{"compound": "MgNiTc2O6", "space_group": "R3", "method": "r²SCAN+U", "cell volume V (hexagonal axes, 30 atoms) [Å³]": 315.3}